First-principles data

| Formula | Space group | System | Method | Density of electronic states g(E) within roughly 0.4 eV on either side of the Fermi level [states/eV per atom] |
|---|---|---|---|---|
| TiNi$_3$Ge$_2$ | P6$_3$/mmc | [0001] axis strained uniaxially by -2.4% | DFT-LDA | 0.692 |